Computed values

r2SCAN+rVV10 gives Cu2ZnGeTe3S (Cm, no. 8) an equilibrium crystal shape (ECS) elongation of 1.04, a flatness of the Wulff construction of 1.056, a relative area of the most exposed facet family in the Wulff construction of 18 %, an area-weighted mean surface energy from the Wulff construction of 0.53 J/m^2, an energy of formation of a 5 nm nanocrystal of -0.166 eV/atom and a sphericity of the Wulff shape of 0.96.

DFT (r2SCAN) gives Ti4FeNi (F-43m) an equilibrium crystal shape (ECS) elongation of 1, a flatness of the Wulff construction of 1, an area-weighted mean surface energy from the Wulff construction of 2.27 J/m^2, an energy of formation of a 5 nm nanocrystal of 0.051 eV/atom and a sphericity of the Wulff shape of 0.99.